Computed values

DFT (r2SCAN) run on W (space group Pm-3n), Cr substituting for W (12-fold site), 1 in 32 finished: DOS within ~0.4 eV of E_F = 0.397 states/eV per atom
Tersoff (force field) run on ordered Si0.5Ge0.5 (space group P63mc), biaxially strained by +0.5% in the (10-10) plane finished: minimum optical phonon frequency ω_min at the Γ point (imaginary modes negative) = 86.84 cm-1
DFT (r2SCAN) run on zavaritskite (bismuth oxide fluoride) (space group P4/nmm) finished: calculated density = 9.31 g/cm³, ΔE vs. competing phases = -23 meV per atom, cohesion energy = 3.94 eV atom⁻¹; vs experiment: density 9.21 g/cm³ (zavaritskite, calculated from X-ray cell)
DFT (r2SCAN) run on zinc(II) sulfide (space group P3m1) finished: mean linear CTE at 300 K = 7.4 ppm/K, linear thermal expansivity α averaged over the range 300–1000 K = 8.3 ppm/K, fully quasi-harmonic thermal expansion coefficient at 300 K = 7.6 ppm/K, average Gruneisen parameter at 300 K = 0.90, thermal pressure coefficient at 300 K = 1.7 MPa/K, zero-point volume expansion = 0.53 % of volume; vs experiment: ZnS (phase not stated): Grüneisen parameter 0.76 (298 K); ZnS (sphalerite, F-43m): linear thermal expansion coefficient 6.7 10⁻⁶/K (313 K)